Computed values

## Cs2LiCeBr6 elpasolite
DFT (r2SCAN) results
cell volume V: 1432 Å³
number of atoms in the cell: 40